sarcopside Fe₃P₂O₈ (space group No. 14), at 300 K / r2SCAN+U / intragrain lattice thermal conductivity along a for a grain size of 100 nm: 3.3 W/(m K) / phonon thermal conductivity in the b direction inside one 100 nm grain: 3.8 W/(m K) / intragrain lattice thermal conductivity along c for a grain size of 100 nm: 3.0 W/(m K)
tetragonal CuSr₂O₂Br₂ (space group No. 139), at 600 K / r2SCAN+rVV10 / intragrain lattice thermal conductivity along a for a grain size of 100 nm: 2.3 W/(m K) / phonon thermal conductivity in the b direction inside one 100 nm grain: 2.3 W/(m K) / intragrain lattice thermal conductivity along c for a grain size of 100 nm: 0.51 W/(m K)
tetragonal palladium gallium chromium oxide PdGaCrO₆ (space group No. 102), at 300 K / r2SCAN / intragrain lattice thermal conductivity along a for a grain size of 100 nm: 9.3 W/(m K) / phonon thermal conductivity in the b direction inside one 100 nm grain: 9.3 W/(m K) / intragrain lattice thermal conductivity along c for a grain size of 100 nm: 9.9 W/(m K)
CuMnVS4 (space group Imma), at 300 K / r2SCAN (remark: metallic, and in good metals electrons carry most of the heat; the lattice part leaves out scattering by electrons, so may be too high) / intragrain lattice thermal conductivity along a for a grain size of 100 nm: 3.0 W/(m K) / phonon thermal conductivity in the b direction inside one 100 nm grain: 3.3 W/(m K) / intragrain lattice thermal conductivity along c for a grain size of 100 nm: 3.5 W/(m K)
FeAlF6 (space group R-3), at 300 K / r2SCAN+U / intragrain lattice thermal conductivity along a for a grain size of 100 nm: 6.2 W/(m K) / phonon thermal conductivity in the b direction inside one 100 nm grain: 6.2 W/(m K) / intragrain lattice thermal conductivity along c for a grain size of 100 nm: 8.4 W/(m K)
tetragonal bismuth chromium tungsten oxide BiCrWO₆ (space group No. 102), at 600 K / r2SCAN+U / intragrain lattice thermal conductivity along a for a grain size of 100 nm: 2.3 W/(m K) / phonon thermal conductivity in the b direction inside one 100 nm grain: 2.3 W/(m K) / intragrain lattice thermal conductivity along c for a grain size of 100 nm: 1.7 W/(m K)
orthorhombic Mg₂GaO₅B (space group No. 55), at 300 K / r2SCAN / intragrain lattice thermal conductivity along a for a grain size of 100 nm: 5.3 W/(m K) / phonon thermal conductivity in the b direction inside one 100 nm grain: 5.0 W/(m K) / intragrain lattice thermal conductivity along c for a grain size of 100 nm: 14 W/(m K)
orthorhombic CoNdO₃, at 300 K / r2SCAN+U / intragrain lattice thermal conductivity along a for a grain size of 100 nm: 4.2 W/(m K) / phonon thermal conductivity in the b direction inside one 100 nm grain: 3.7 W/(m K) / intragrain lattice thermal conductivity along c for a grain size of 100 nm: 4.2 W/(m K)
triclinic SnVO₅P (space group No. 2), at 600 K / r2SCAN+U / intragrain lattice thermal conductivity along a for a grain size of 100 nm: 1.4 W/(m K) / phonon thermal conductivity in the b direction inside one 100 nm grain: 1.5 W/(m K) / intragrain lattice thermal conductivity along c for a grain size of 100 nm: 1.3 W/(m K)
arsenopyrite FeAsS, at 600 K / r2SCAN / intragrain lattice thermal conductivity along a for a grain size of 100 nm: 8.9 W/(m K) / phonon thermal conductivity in the b direction inside one 100 nm grain: 9.2 W/(m K) / intragrain lattice thermal conductivity along c for a grain size of 100 nm: 9.1 W/(m K)
BiSe2 (space group C2/m), at 300 K / r2SCAN+rVV10 / intragrain lattice thermal conductivity along a for a grain size of 100 nm: 0.80 W/(m K) / phonon thermal conductivity in the b direction inside one 100 nm grain: 2.5 W/(m K) / intragrain lattice thermal conductivity along c for a grain size of 100 nm: 0.87 W/(m K)
trigonal AlBaGeH (space group No. 156), at 600 K / r2SCAN / intragrain lattice thermal conductivity along a for a grain size of 100 nm: 3.4 W/(m K) / phonon thermal conductivity in the b direction inside one 100 nm grain: 3.4 W/(m K) / intragrain lattice thermal conductivity along c for a grain size of 100 nm: 2.2 W/(m K)
BaYCuS3 (space group Cmcm), at 300 K / r2SCAN / intragrain lattice thermal conductivity along a for a grain size of 100 nm: 2.8 W/(m K) / phonon thermal conductivity in the b direction inside one 100 nm grain: 1.1 W/(m K) / intragrain lattice thermal conductivity along c for a grain size of 100 nm: 1.8 W/(m K)
monoclinic iron uranium sulfide FeU₂S₅ (space group No. 15), at 300 K / r2SCAN / intragrain lattice thermal conductivity along a for a grain size of 100 nm: 1.6 W/(m K) / phonon thermal conductivity in the b direction inside one 100 nm grain: 1.4 W/(m K) / intragrain lattice thermal conductivity along c for a grain size of 100 nm: 1.9 W/(m K)
triclinic Ge₈Se₇S (space group No. 2), at 300 K / r2SCAN+rVV10 / intragrain lattice thermal conductivity along a for a grain size of 100 nm: 4.2 W/(m K) / phonon thermal conductivity in the b direction inside one 100 nm grain: 4.2 W/(m K) / intragrain lattice thermal conductivity along c for a grain size of 100 nm: 1.3 W/(m K)
hexagonal yttrium fluoride YF₃ (space group No. 176), at 300 K / r2SCAN / intragrain lattice thermal conductivity along a for a grain size of 100 nm: 3.9 W/(m K) / phonon thermal conductivity in the b direction inside one 100 nm grain: 3.9 W/(m K) / intragrain lattice thermal conductivity along c for a grain size of 100 nm: 7.9 W/(m K)
hexagonal V₂Sr₃O₃S₄ (space group No. 173), at 300 K / r2SCAN / intragrain lattice thermal conductivity along a for a grain size of 100 nm: 0.84 W/(m K) / phonon thermal conductivity in the b direction inside one 100 nm grain: 0.84 W/(m K) / intragrain lattice thermal conductivity along c for a grain size of 100 nm: 1.7 W/(m K)
tetragonal Zr-Ni-In-Bi compound Zr₂Ni₂InBi (space group No. 122), at 300 K / r2SCAN / intragrain lattice thermal conductivity along a for a grain size of 100 nm: 6.3 W/(m K) / phonon thermal conductivity in the b direction inside one 100 nm grain: 6.3 W/(m K) / intragrain lattice thermal conductivity along c for a grain size of 100 nm: 4.7 W/(m K)
orthorhombic SrB₄S₇ (space group No. 31), at 300 K / r2SCAN / intragrain lattice thermal conductivity along a for a grain size of 100 nm: 1.9 W/(m K) / phonon thermal conductivity in the b direction inside one 100 nm grain: 3.5 W/(m K) / intragrain lattice thermal conductivity along c for a grain size of 100 nm: 4.0 W/(m K)
β-NaFeO2-type FeLiO₂, at 600 K / r2SCAN+U / intragrain lattice thermal conductivity along a for a grain size of 100 nm: 5.5 W/(m K) / phonon thermal conductivity in the b direction inside one 100 nm grain: 5.3 W/(m K) / intragrain lattice thermal conductivity along c for a grain size of 100 nm: 6.3 W/(m K)
BaSr3Bi2O (space group I4mm), at 600 K / r2SCAN+rVV10 / intragrain lattice thermal conductivity along a for a grain size of 100 nm: 1.3 W/(m K) / phonon thermal conductivity in the b direction inside one 100 nm grain: 1.3 W/(m K) / intragrain lattice thermal conductivity along c for a grain size of 100 nm: 0.42 W/(m K)
Zr2N2S (space group P-3m1), at 600 K / r2SCAN / intragrain lattice thermal conductivity along a for a grain size of 100 nm: 7.2 W/(m K) / phonon thermal conductivity in the b direction inside one 100 nm grain: 7.2 W/(m K) / intragrain lattice thermal conductivity along c for a grain size of 100 nm: 3.2 W/(m K)
orthorhombic NbBa₃As₃O (space group No. 62), at 600 K / r2SCAN+rVV10 / intragrain lattice thermal conductivity along a for a grain size of 100 nm: 1.2 W/(m K) / phonon thermal conductivity in the b direction inside one 100 nm grain: 0.97 W/(m K) / intragrain lattice thermal conductivity along c for a grain size of 100 nm: 0.56 W/(m K)
rhombohedral GaZnAsS (space group No. 160), at 300 K / r2SCAN / intragrain lattice thermal conductivity along a for a grain size of 100 nm: 8.4 W/(m K) / phonon thermal conductivity in the b direction inside one 100 nm grain: 8.4 W/(m K) / intragrain lattice thermal conductivity along c for a grain size of 100 nm: 7.6 W/(m K)
Sr3Ga3Ge2TaO14 (space group P321), at 600 K / r2SCAN / intragrain lattice thermal conductivity along a for a grain size of 100 nm: 1.0 W/(m K) / phonon thermal conductivity in the b direction inside one 100 nm grain: 1.0 W/(m K) / intragrain lattice thermal conductivity along c for a grain size of 100 nm: 1.2 W/(m K)
trigonal barium palladium platinum oxide BaPdPtO₆ (space group No. 149), at 600 K / r2SCAN / intragrain lattice thermal conductivity along a for a grain size of 100 nm: 3.1 W/(m K) / phonon thermal conductivity in the b direction inside one 100 nm grain: 3.1 W/(m K) / intragrain lattice thermal conductivity along c for a grain size of 100 nm: 1.2 W/(m K)
monoclinic calcium manganese phosphide Ca₅MnP₄ (space group No. 8), at 300 K / r2SCAN / intragrain lattice thermal conductivity along a for a grain size of 100 nm: 1.0 W/(m K) / phonon thermal conductivity in the b direction inside one 100 nm grain: 1.5 W/(m K) / intragrain lattice thermal conductivity along c for a grain size of 100 nm: 0.98 W/(m K)
orthorhombic LuSBr (space group No. 59), at 300 K / r2SCAN+rVV10 / intragrain lattice thermal conductivity along a for a grain size of 100 nm: 4.8 W/(m K) / phonon thermal conductivity in the b direction inside one 100 nm grain: 4.1 W/(m K) / intragrain lattice thermal conductivity along c for a grain size of 100 nm: 0.50 W/(m K)
monoclinic GaCa₂SbO₆ (space group No. 14), at 300 K / r2SCAN / intragrain lattice thermal conductivity along a for a grain size of 100 nm: 4.8 W/(m K) / phonon thermal conductivity in the b direction inside one 100 nm grain: 4.5 W/(m K) / intragrain lattice thermal conductivity along c for a grain size of 100 nm: 5.1 W/(m K)
monoclinic scandium tungsten nitride ScWN₃ (space group No. 11), at 600 K / r2SCAN / intragrain lattice thermal conductivity along a for a grain size of 100 nm: 4.2 W/(m K) / phonon thermal conductivity in the b direction inside one 100 nm grain: 7.2 W/(m K) / intragrain lattice thermal conductivity along c for a grain size of 100 nm: 3.4 W/(m K)
orthorhombic GaCu₂LaSr₂O₇ (space group No. 46), at 300 K / r2SCAN / intragrain lattice thermal conductivity along a for a grain size of 100 nm: 1.7 W/(m K) / phonon thermal conductivity in the b direction inside one 100 nm grain: 2.5 W/(m K) / intragrain lattice thermal conductivity along c for a grain size of 100 nm: 3.2 W/(m K)
monoclinic holmium niobium oxide HoNbO₄ (space group No. 15), at 300 K / r2SCAN / intragrain lattice thermal conductivity along a for a grain size of 100 nm: 4.0 W/(m K) / phonon thermal conductivity in the b direction inside one 100 nm grain: 3.1 W/(m K) / intragrain lattice thermal conductivity along c for a grain size of 100 nm: 4.3 W/(m K)